First-principles data

With DFT (PBEsol), we obtain for LaRuIrP2 (No. 119) a unit cell volume (Z = 2) of 174.4 Å³.